Q: What does r2SCAN with HSE06 band edges give for a vacancy on the S sublattice in Sc2O2S [#194] (remark: further charges may be stable)?
A: The zero-phonon transition energy for hole capture by the q = +1 defect is 1.66 eV, the lattice relaxation energy for hole capture by the +1 charge state is 0.68 eV, the avg. phonon energy (h⁺ capture at q = +1) is 53 meV, the lower bound on the electron–phonon coupling strength (Huang–Rhys S) for hole capture at defect charge +1 is 12.8, the classical NMP hole-capture barrier (initial charge state +1) is 0.36 eV and the PL peak position for radiative hole capture by the +1 charge state is 0.99 eV.

Task: estimate the r²SCAN result for the Cu2PtSiSe4(1 1 1) surface [#121].
Answer: surface energy σ 0.21 J m-2

Q: What does r²SCAN give for Ba8SrMg2 [#12]?
A: The Ba 5d contribution to N(EF) in states per eV per Ba atom is 1.04 and the Sr 4d contribution to N(EF) in states per eV per Sr atom is 0.58.

Q: What does r²SCAN give for the Pd4Sb(1 2 1) surface [#87] (terminated by Pd4Sb over Pd4Sb)?
A: The mean in-plane tensile surface stress is 2.4 N/m.

Task: estimate the r2SCAN's bands fitted to HSE06's (with spin-orbit coupling) result for ordered Sn0.5Ge0.5Te [#160].
Answer: bandgap of the input band structure (HSE06 with SOC) 0.38 eV

Task: estimate the HSE result for KMnPuBr6 [P-31c].
Answer: largest sphere-integrated Pu moment magnitude 4.79 μB and largest sphere-integrated Mn moment magnitude 4.57 μB

Q: What does r²SCAN give for PdAu2Zn6 [Immm]?
A: The Im ε_inter at ħω = 0.5 eV is 68, the Im ε_inter at ħω = 0.75 eV is 49, the Im ε_inter at ħω = 1 eV is 41, the Im ε_inter at ħω = 1.25 eV is 29, the Im ε_inter at ħω = 1.5 eV is 19 and the Im ε_inter at ħω = 2 eV is 9.7.

Task: estimate the r²SCAN result for Sr3AtO6 [#148].
Answer: formation energy from the elements -2.11 eV per atom